DFT results

When Cu$_{3}$TaSe$_{2}$Te$_{2}$ [Cmm2] is calculated with DFT-r2SCAN, the coefficient of linear expansion at room temperature averaged over the three principal axes is 13.68 10⁻⁶/K, the average Grüneisen parameter at room temperature is 0.929, the isobaric heat capacity at room temperature is 193.04 J/(mol K) and the 298.15 K entropy is 307.92 J/(mol K).
We ran DFT-PBEsol on Sc$_{4}$Cu$_{3}$Ag [Im-3m] and found that its coefficient of linear expansion at room temperature averaged over the three principal axes is 14.00 10⁻⁶/K, its average Grüneisen parameter at room temperature is 1.725, its isobaric heat capacity at room temperature is 199.84 J/(mol K) and its 298.15 K entropy is 310.72 J/(mol K).